Calculated properties

r²SCAN+rVV10 run on K4WO4Te [Cm] finished: unit cell volume = 491.2 Å³, number of formula units Z = 2, volume per atom = 24.56 Å³
r²SCAN+rVV10 run on B1 Hg1 S1 [P-3m1, #164] finished: unit cell volume (Z = 4) = 210.6 Å³
r²SCAN run on barium strontium magnesium telluride BaSr2MgTe4 [P-1, #2] finished: unit cell volume = 582.7 Å³, number of atoms in the cell = 16
PET-OMat-S (machine-learned potential) run on chalcopyrite ZnGeP2 [I-42d] finished: volume of the unit cell = 327.6 Å³, number of atoms in the cell = 16
MACE-MPA-0 (machine-learned potential) run on nickel iodide NiI3 [P321, #150] finished: conventional cell volume = 393.6 Å³, number of formula units Z = 3
r²SCAN+rVV10 run on lanthanum magnesium indium telluride LaMgInTe4 [I-4, #82] finished: unit-cell volume = 468.0 Å³, number of formula units Z = 2
GGA-PBEsol run on platinum nickel germanide PtNiGe2 [Pmc21, #26] finished: cell volume V = 118.6 Å³, number of formula units Z = 2
GGA-PBEsol run on cadmium zinc oxide CdZn4O5 [I4/mmm, #139] finished: unit cell volume (20 atoms) = 210.9 Å³
vdW-DF2 run on MgZrNi2 intermetallic [Fm-3m, #225] finished: unit-cell volume (16 atoms) = 253.0 Å³
r²SCAN run on ScV2Pt9 [P4/mmm] finished: unit cell volume = 181.4 Å³, number of formula units Z = 1
r²SCAN run on silver gadolinium selenide AgGdSe2 [I41md, #109] finished: unit-cell volume (16 atoms) = 403.2 Å³
MACE-MPA-0 (machine-learned potential) run on calcium scandium manganese germanide CaScMn2Ge2 [P-3m1, #164] finished: unit cell volume = 118.4 Å³, number of formula units Z = 1
r²SCAN run on LaYAgSn intermetallic [F-43m, #216] finished: unit cell volume = 439.0 Å³, number of formula units Z = 4
PET-OMAD-S (machine-learned potential) run on As1 Sb1 [R3m, #160] finished: volume of the unit cell (hexagonal axes, Z = 3) = 150.0 Å³
PET-OMat-S+D3(BJ) (machine-learned potential) run on Mo1 S2 Se2 W1 [P-6m2, #187] finished: unit cell volume (6 atoms) = 111.8 Å³
GGA-PBEsol run on MnAu4 [I4/m] finished: volume of the unit cell (10 atoms) = 163.8 Å³
r²SCAN run on lithium iron arsenide Li4FeAs2 [Immm, #71] finished: volume of the conventional unit cell (Z = 2) = 344.5 Å³
TM run on magnesium zinc antimonide MgZn2Sb2 [P-3m1, #164] finished: volume of the unit cell (5 atoms) = 112.9 Å³, volume per atom = 22.57 Å³
r²SCAN run on Sc3N2S [P63/mmc] finished: unit cell volume = 159.7 Å³, number of atoms in the cell = 12
r²SCAN run on Sc3TiPd4 [I4/mmm] finished: volume of the conventional unit cell (Z = 2) = 278.9 Å³
HSE run on Pb2 S3 Te2 Zn3 [R3m, #160] finished: cell volume (hexagonal axes) = 862.8 Å³, number of atoms in the cell = 30
r²SCANh run on magnesium antimonide Mg3Sb2 [Ia-3, #206] finished: unit cell volume = 2349 Å³, number of formula units Z = 16, volume per atom = 29.36 Å³
HSE run on Ge1 Mg6 N2 S1 [P4/mmm, #123] finished: volume of the conventional unit cell = 148.1 Å³, number of atoms in the cell = 10
r²SCAN run on Y4Cu2AgAl intermetallic [R-3m, #166] finished: unit cell volume (hexagonal axes) = 537.8 Å³, number of formula units Z = 3
r²SCAN run on Ca2La2Sn3 intermetallic [I213, #199] finished: unit-cell volume = 919.2 Å³, number of formula units Z = 4, volume per atom = 32.83 Å³
optB88-vdW run on tungsten sulfide WS3 [Pm-3m, #221] finished: unit cell volume = 102.9 Å³, number of atoms in the cell = 4
r²SCAN+D3(BJ) run on NbSnS4 [P2/m] finished: unit cell volume = 130.8 Å³, number of formula units Z = 1, volume per atom = 21.80 Å³
MACE-MPA-0 (machine-learned potential) run on barium lead tin oxide BaPb2Sn3O9 [P4/mmm, #123] finished: unit cell volume (Z = 1) = 213.2 Å³
GGA-PBE run on indium oxide In2O [Pn-3m, #224] finished: volume of the unit cell (6 atoms) = 138.0 Å³
r²SCAN run on nickel zirconium sulfide NiZr3S6 [R-3, #148] finished: cell volume V (hexagonal axes) = 591.3 Å³, number of formula units Z = 3
r²SCAN run on KNO3 [R3m] finished: unit cell volume (hexagonal axes) = 226.6 Å³, number of atoms in the cell = 15
r²SCAN run on MoCo8 intermetallic [I4/mmm, #139] (remark: doubtful) finished: cell volume = 204.0 Å³, number of atoms in the cell = 18